Calculated properties

We ran HSE06 + SOC on holes in Mg4GeSi (space group P4/mmm) and found that its Seebeck coefficient (1e+18 cm⁻³ doping, 900 K) is 32 uV/K, its Seebeck coefficient (1e+19 cm⁻³ doping, 900 K) is 265 uV/K, its Seebeck coefficient (1e+20 cm⁻³ doping, 900 K) is 290 uV/K and its Seebeck coefficient (1e+21 cm⁻³ doping, 900 K) is 120 uV/K.
When trigonal FrAg3S2 (space group #164) is calculated with vdW-DF2 (remark: doubtful: it relaxed to a cell whose proportions differ from the given one's by over 8%), the conduction-band effective mass is 0.72 m₀.
When trigonal Zr3TiBi2As2 (space group #156) is calculated with r2SCAN+SOC, the mean atomic volume is 22 Å^3/atom.
When Zr6Ta3Ir2Rh (space group Cmmm) is calculated with r2SCAN, the lowest optical-branch frequency at the BZ center (negative for an imaginary mode) is -32.24 cm⁻¹.